compound & symmetry & method & zero-doping Seebeck coefficient at 900 K in the second most conductive principal direction [μV K⁻¹] \\
\hline
AgAuCl4 & C2/c & HSE06 with spin–orbit coupling & -448 \\